We ran r²SCAN on Br3 F1 Na4 (Pm-3m, cubic) (remark: doubtful: it includes the strain energy of another functional's geometry) and found that its energy of mixing from NaF and NaBr in the Fm-3m structure is 138.6 meV/atom.